First-principles data

Q: What does r2SCAN give for tetragonal YSe<sub>2</sub> [#129]?
A: The E_above_hull is 43 meV/atom, the cohesive energy of the solid is 4.85 eV per atom, the N(E<sub>F</sub>) is 0.13 per eV per atom, the Sommerfeld constant without mass enhancement is 0.90 mJ/(mol K²) and the crystal density is 5.95 g/cm3.

Q: What does r2SCAN give for monoclinic Ba<sub>3</sub>Mg<sub>2</sub>Au<sub>4</sub> [#12]?
A: The E_above_hull is 40 meV/atom, the cohesive energy of the solid is 3.25 eV per atom, the N(E<sub>F</sub>) is 0.68 per eV per atom, the Sommerfeld constant without mass enhancement is 14.31 mJ/(mol K²), the crystal density is 7.87 g/cm3 and the DFT+SOC formation energy is -0.672 eV per atom.

Q: What does r2SCAN give for Nd3Ir4Sn13 [Pm-3n] (remark: 4f levels left out)?
A: The E_above_hull is 0.0 meV/atom, the N(E<sub>F</sub>) is 0.34 per eV per atom, the Sommerfeld constant without mass enhancement is 16.2 mJ/(mol K²), the crystal density is 9.80 g/cm3 and the DFT+SOC formation energy is -0.520 eV per atom.

Task: estimate the r2SCAN result for monoclinic IrPdSb<sub>4</sub> [#14].
Answer: E_above_hull 69 meV/atom, cohesive energy of the solid 3.91 eV per atom, N(E<sub>F</sub>) 0.49 per eV per atom, Sommerfeld constant without mass enhancement 6.96 mJ/(mol K²), crystal density 9.55 g/cm3 and DFT+SOC formation energy -0.338 eV per atom

Q: What does r2SCAN give for orthorhombic Zr<sub>6</sub>MoIr<sub>5</sub> [#65]?
A: The E_above_hull is 43 meV/atom, the cohesive energy of the solid is 7.08 eV per atom, the N(E<sub>F</sub>) is 0.55 per eV per atom, the Sommerfeld constant without mass enhancement is 15.7 mJ/(mol K²), the crystal density is 12.43 g/cm3 and the DFT+SOC formation energy is -0.792 eV per atom.

Q: What does r2SCAN give for monoclinic CrCo<sub>3</sub>Ni<sub>2</sub> [#12]?
A: The E_above_hull is 111 meV/atom, the cohesive energy of the solid is 4.40 eV per atom, the N(E<sub>F</sub>) is 0.72 per eV per atom, the Sommerfeld constant without mass enhancement is 10.20 mJ/(mol K²) and the crystal density is 8.70 g/cm3.

Task: estimate the r2SCAN result for TiWIr6 [P-6m2].
Answer: E_above_hull 0.0 meV/atom, cohesive energy of the solid 7.52 eV per atom, N(E<sub>F</sub>) 0.36 per eV per atom, Sommerfeld constant without mass enhancement 6.80 mJ/(mol K²), crystal density 20.03 g/cm3 and DFT+SOC formation energy -0.592 eV per atom

Q: What does r2SCAN give for tetragonal Y<sub>2</sub>ScCu<sub>2</sub> [#127]?
A: The E_above_hull is 69 meV/atom, the cohesive energy of the solid is 4.15 eV per atom, the N(E<sub>F</sub>) is 0.97 per eV per atom, the Sommerfeld constant without mass enhancement is 11.45 mJ/(mol K²) and the crystal density is 5.23 g/cm3.

Q: What does r2SCAN give for orthorhombic NaPd<sub>3</sub>H<sub>2</sub> [#65]?
A: The E_above_hull is 17 meV/atom, the cohesive energy of the solid is 3.20 eV per atom, the N(E<sub>F</sub>) is 0.24 per eV per atom, the Sommerfeld constant without mass enhancement is 3.36 mJ/(mol K²) and the crystal density is 8.36 g/cm3.

Task: estimate the r2SCAN result for monoclinic La<sub>2</sub>PdZn<sub>2</sub> [#12].
Answer: E_above_hull 34 meV/atom, cohesive energy of the solid 3.53 eV per atom, N(E<sub>F</sub>) 0.68 per eV per atom, Sommerfeld constant without mass enhancement 8.00 mJ/(mol K²) and crystal density 7.19 g/cm3

Q: What does r2SCAN give for V12FeSn3 [Pmmm]?
A: The E_above_hull is 61 meV/atom, the cohesive energy of the solid is 4.48 eV per atom, the N(E<sub>F</sub>) is 1.02 per eV per atom, the Sommerfeld constant without mass enhancement is 38.6 mJ/(mol K²), the crystal density is 7.35 g/cm3 and the DFT+SOC formation energy is -0.071 eV per atom.

Task: estimate the r2SCAN result for CuAu2 [I4/mmm].
Answer: E_above_hull 0.0 meV/atom, cohesive energy of the solid 3.63 eV per atom, N(E<sub>F</sub>) 0.28 per eV per atom, Sommerfeld constant without mass enhancement 1.95 mJ/(mol K²), crystal density 16.27 g/cm3 and DFT+SOC formation energy -0.054 eV per atom

Q: What does r2SCAN give for cubic PaP [#225]?
A: The E_above_hull is 0.0 meV/atom, the cohesive energy of the solid is 6.34 eV per atom, the N(E<sub>F</sub>) is 0.81 per eV per atom, the Sommerfeld constant without mass enhancement is 3.82 mJ/(mol K²), the crystal density is 9.82 g/cm3 and the DFT+SOC formation energy is -1.496 eV per atom.

Q: What does r2SCAN give for CoPtBe2 [Fm-3m]?
A: The E_above_hull is 0.0 meV/atom, the cohesive energy of the solid is 5.06 eV per atom, the N(E<sub>F</sub>) is 0.22 per eV per atom, the Sommerfeld constant without mass enhancement is 2.08 mJ/(mol K²), the crystal density is 11.23 g/cm3 and the DFT+SOC formation energy is -0.555 eV per atom.

Q: What does r2SCAN give for tetragonal Sc<sub>4</sub>Co<sub>5</sub>Al [#123]?
A: The E_above_hull is 36 meV/atom, the cohesive energy of the solid is 4.65 eV per atom, the N(E<sub>F</sub>) is 0.30 per eV per atom, the Sommerfeld constant without mass enhancement is 7.1 mJ/(mol K²) and the crystal density is 5.67 g/cm3.

Q: What does r2SCAN give for orthorhombic Ca<sub>2</sub>NiIrZn [#44]?
A: The E_above_hull is 1 meV/atom, the cohesive energy of the solid is 3.86 eV per atom, the N(E<sub>F</sub>) is 0.39 per eV per atom, the Sommerfeld constant without mass enhancement is 4.55 mJ/(mol K²), the crystal density is 6.76 g/cm3 and the DFT+SOC formation energy is -0.362 eV per atom.

Task: estimate the r2SCAN result for YScAgAu [P4mm].
Answer: E_above_hull 35 meV/atom, cohesive energy of the solid 4.20 eV per atom, N(E<sub>F</sub>) 0.62 per eV per atom, Sommerfeld constant without mass enhancement 5.88 mJ/(mol K²), crystal density 8.48 g/cm3 and DFT+SOC formation energy -0.611 eV per atom

Task: estimate the r2SCAN result for orthorhombic La<sub>2</sub>Co<sub>9</sub>Al [#65].
Answer: E_above_hull 84 meV/atom, cohesive energy of the solid 4.53 eV per atom, N(E<sub>F</sub>) 0.78 per eV per atom, Sommerfeld constant without mass enhancement 22.1 mJ/(mol K²) and crystal density 7.66 g/cm3

Task: estimate the r2SCAN+U result for tetragonal Rb<sub>3</sub>Cu<sub>2</sub>F<sub>6</sub> [#139].
Answer: E_above_hull 94 meV/atom, N(E<sub>F</sub>) 0.17 per eV per atom, Sommerfeld constant without mass enhancement 4.5 mJ/(mol K²) and crystal density 4.47 g/cm3

Task: estimate the r2SCAN result for Ca4InGa3 [Pmm2].
Answer: E_above_hull 18 meV/atom, cohesive energy of the solid 2.94 eV per atom, N(E<sub>F</sub>) 0.42 per eV per atom, Sommerfeld constant without mass enhancement 7.84 mJ/(mol K²) and crystal density 3.74 g/cm3

Task: estimate the r2SCAN result for orthorhombic Y<sub>6</sub>NiIr<sub>5</sub> [#65].
Answer: E_above_hull 30 meV/atom, cohesive energy of the solid 6.20 eV per atom, N(E<sub>F</sub>) 0.37 per eV per atom, Sommerfeld constant without mass enhancement 10.6 mJ/(mol K²), crystal density 10.83 g/cm3 and DFT+SOC formation energy -0.761 eV per atom

Q: What does r2SCAN give for tetragonal Ca<sub>2</sub>RuAuN [#123]?
A: The E_above_hull is 56 meV/atom, the cohesive energy of the solid is 4.43 eV per atom, the N(E<sub>F</sub>) is 0.36 per eV per atom, the Sommerfeld constant without mass enhancement is 4.25 mJ/(mol K²), the crystal density is 6.89 g/cm3 and the DFT+SOC formation energy is -0.689 eV per atom.

Q: What does r2SCAN+rVV10 give for ikunolite (Bi<sub>4</sub>S<sub>3</sub>) [#166]?
A: The E_above_hull is 42 meV/atom, the cohesive energy of the solid is 3.06 eV per atom, the N(E<sub>F</sub>) is 0.12 per eV per atom, the Sommerfeld constant without mass enhancement is 2.03 mJ/(mol K²), the crystal density is 7.76 g/cm3 and the DFT+SOC formation energy is -0.224 eV per atom.
Experiment gives it a density of 7.97 g/cm³ (ikunolite, natural mineral, about 8% of S replaced by Se, X-ray cell).

Q: What does r2SCAN+U+rVV10 give for trigonal Cs<sub>2</sub>RbNiBr<sub>6</sub> [#164]?
A: The E_above_hull is 115 meV/atom, the N(E<sub>F</sub>) is 0.22 per eV per atom, the Sommerfeld constant without mass enhancement is 5.2 mJ/(mol K²) and the crystal density is 3.78 g/cm3.